Computed values

r2SCAN meta-GGA gives cubic Li₃PaTi₄O₁₂ (space group Im3̄, #204) a unit cell volume of 405.6 Å³, a number of atoms in the cell of 40 and a volume per atom of 10.14 Å³.
r2SCAN+rVV10 gives trigonal MoBS₃ (space group P3̄m1, #164) a volume of the unit cell (10 atoms) of 162.8 Å³.
DFT (PBEsol) gives orthorhombic ZnMg₃SeTe₃ (space group Pmm2, #25) a unit-cell volume of 241.0 Å³ and a number of formula units Z of 1.
DFT (PBEsol) gives tetragonal zirconium(IV) oxide (space group P4₂/nmc, #137) a volume of the unit cell of 66.55 Å³ and a number of formula units Z of 2.
HSE06 hybrid DFT gives monoclinic Hf₂ScCu₃Al₆ (space group C2/m, #12) a volume of the unit cell of 389.2 Å³ and a number of atoms in the cell of 24.
PBEsol+D3(BJ) predicts that rhombohedral Mg₂Hg₅S₇ (space group R3m, #160) has a cell volume (hexagonal axes, 42 atoms) of 1015 Å³.
HSE06 hybrid DFT gives tetragonal Ba₂GaSi₂O₇Cl (space group P4bm, #100) a cell volume V of 391.8 Å³ and a number of atoms in the cell of 26.
DFT (PBE) gives half-Heusler MnIrSn a unit-cell volume of 232.3 Å³ and a number of formula units Z of 4.